Calculated properties

## La3RhSn in Amm2
r²SCAN results
distance between nearest rhodium atoms: 2.63 Å
La–Rh nearest-neighbor distance: 2.66 Å
La–Sn nearest-neighbor distance: 3.28 Å

## boron nitride (BN) in P-6m2, No. 187
r²SCAN results
crystallographic density Dx: 2.21 g/cm^3
E_hull (compound itself excluded from the hull): -1220 meV atom⁻¹
cohesive energy Ec: 6.87 eV per atom
experiment: BN (cubic, F-43m): cohesive energy 6.5 eV per atom (corrected for zero-point energy); BN (phase not stated): density 2.25 g/cm³ (ceramic, 0 to 5% porosity)